First-principles data

Q: What does PBEsol+DMFT give for Na2NiZnO4 [P2/m, No. 10] (uniaxial ε_[100] = +2.4%, ε⊥ = 0)?
A: The coefficient of the T-linear term in the electronic heat capacity is 7.864 mJ/(mol K²).

Task: estimate the PBEsol+DMFT result for Au4Ni [I4/mmm, No. 139].
Answer: coefficient of the T-linear term in the electronic heat capacity 9.020 mJ/(mol K²)

Q: What does PBEsol+DMFT give for ZrTiVN3 [P3m1, No. 156] ((11-20) in-plane biaxial strain of -4.5%)?
A: The coefficient of the T-linear term in the electronic heat capacity is 14.550 mJ/(mol K²).

Task: estimate the PBEsol+DMFT result for RhAgPtNiAl4 [Pmmm, No. 47].
Answer: coefficient of the T-linear term in the electronic heat capacity 6.944 mJ/(mol K²)

Q: What does PBEsol+DMFT give for CoGe2 [P42/mnm] (+1% biaxial strain in the (001) plane)?
A: The coefficient of the T-linear term in the electronic heat capacity is 4.083 mJ/(mol K²).

Task: estimate the PBEsol+DMFT result for YNiC2 [Amm2, No. 38].
Answer: coefficient of the T-linear term in the electronic heat capacity 3.056 mJ/(mol K²)

Task: estimate the PBEsol+DMFT result for LaCr2Si2C [P4/mmm, No. 123] (+0.5% uniaxial deformation along [001]).
Answer: coefficient of the T-linear term in the electronic heat capacity 19.968 mJ/(mol K²)

Q: What does PBEsol+DMFT give for the (001) surface of TaNb3O8 [Immm] (7.0 Å film)?
A: The coefficient of the T-linear term in the electronic heat capacity is 29.71 mJ/(mol K²).

Q: What does PBEsol+DMFT give for HfRh2Zn [Immm, No. 71]?
A: The coefficient of the T-linear term in the electronic heat capacity is 1.936 mJ/(mol K²).

Q: What does PBEsol+DMFT give for Mo3N2 [R-3c, No. 167]?
A: The coefficient of the T-linear term in the electronic heat capacity is 8.795 mJ/(mol K²).

Task: estimate the PBEsol+DMFT result for Ni2PtAg3Bi6 [R-3, No. 148] ((0001) in-plane biaxial strain of -1%).
Answer: coefficient of the T-linear term in the electronic heat capacity 12.07 mJ/(mol K²)

Q: What does PBEsol+DMFT give for NiBi2 [C2/m] (+1.6% uniaxial strain along [001])?
A: The coefficient of the T-linear term in the electronic heat capacity is 3.741 mJ/(mol K²).

Q: What does PBEsol+DMFT give for TiCr2 [Fd-3m] (-2.4% uniaxial strain along [111])?
A: The coefficient of the T-linear term in the electronic heat capacity is 4.407 mJ/(mol K²).

Task: estimate the PBEsol+DMFT result for Hf2NiP [P21/m, No. 11].
Answer: coefficient of the T-linear term in the electronic heat capacity 5.892 mJ/(mol K²)

Q: What does PBEsol+DMFT give for BaCaNi2Si2 [P4mm]?
A: The coefficient of the T-linear term in the electronic heat capacity is 10.902 mJ/(mol K²).

Task: estimate the PBEsol+DMFT result for FeIr8 (110) [I4/mmm, No. 139] (d_slab = 11.4 Å).
Answer: coefficient of the T-linear term in the electronic heat capacity 31.122 mJ/(mol K²)

Q: What does PBEsol+DMFT give for CsCl-type rhodium aluminide (RhAl) ((001) in-plane biaxial strain of -1.5%)?
A: The coefficient of the T-linear term in the electronic heat capacity is 1.880 mJ/(mol K²).

Q: What does PBEsol+DMFT give for paramontroseite vanadium dioxide (VO2) [Pnma, No. 62]?
A: The coefficient of the T-linear term in the electronic heat capacity is 27.654 mJ/(mol K²).

Task: estimate the PBEsol+DMFT result for W4Mo4CoNi [P1, No. 1].
Answer: coefficient of the T-linear term in the electronic heat capacity 49.62 mJ/(mol K²)

Q: What does PBEsol+DMFT give for a (001) film of CoNi2Al2 (thickness t ≈ 7 Å (ordered-cell indices), Cu substitution at the outermost Ni sites)?
A: The coefficient of the T-linear term in the electronic heat capacity is 11.490 mJ/(mol K²).

Q: What does PBEsol+DMFT give for Cu2Sn3ZnO6 [P4mm, No. 99] (constrained to the Cd2Sn3ZnO6 lattice)?
A: The coefficient of the T-linear term in the electronic heat capacity is 14.27 mJ/(mol K²).

Q: What does PBEsol+DMFT give for IrCoAl2 [P4/mmm] (+3% biaxial strain in the (001) plane, other dimensions held)?
A: The coefficient of the T-linear term in the electronic heat capacity is 7.328 mJ/(mol K²).

Task: estimate the PBEsol+DMFT result for CuSe [I4/m] (on the lattice of AuSe).
Answer: coefficient of the T-linear term in the electronic heat capacity 1.574 mJ/(mol K²)

Q: What does PBEsol+DMFT give for ordered Mg0.5Cd0.5CoNiIn [P-4m2, No. 115] (at 2 GPa)?
A: The coefficient of the T-linear term in the electronic heat capacity is 13.084 mJ/(mol K²).